Within HSE06 + SOC, AlAsP (P fraction 0.1875)/Ge, strained to GaAs (110) is found to have a ΔEv (AlAs₀.₈₁₂₅P₀.₁₈₇₅ relative to Ge) of -1.338 eV, a calculated band gap Eg of AlAs₀.₈₁₂₅P₀.₁₈₇₅ of 1.986 eV and a calculated band gap Eg of Ge of 0.711 eV.

LaAlO₃/Na₀.₅Ag₀.₅TaO₃, strained to Na₀.₅Ag₀.₅TaO₃ (001) was studied in a dielectric-dependent hybrid + SOC, where its ΔEv (LaAlO₃ relative to Na₀.₅Ag₀.₅TaO₃) equals -0.439 eV, its calculated band gap Eg of LaAlO₃ equals 5.333 eV and its calculated band gap Eg of Na₀.₅Ag₀.₅TaO₃ equals 3.476 eV.

LaScO3/BaSnO3 on Ba0.5Pb0.5SnO3(001) was studied in a dielectric-dependent hybrid + SOC, where its ΔEv (LaScO₃ relative to BaSnO₃) equals 0.463 eV, its calculated band gap Eg of LaScO₃ equals 6.10 eV and its calculated band gap Eg of BaSnO₃ equals 3.18 eV.

Within HSE06 + SOC, Ge/GaAs0.9375Sb0.0625 on Ge(110) is found to have a ΔEv (Ge relative to GaAs₀.₉₃₇₅Sb₀.₀₆₂₅) of 0.463 eV, a calculated band gap Eg of Ge of 0.716 eV and a calculated band gap Eg of GaAs₀.₉₃₇₅Sb₀.₀₆₂₅ of 1.147 eV.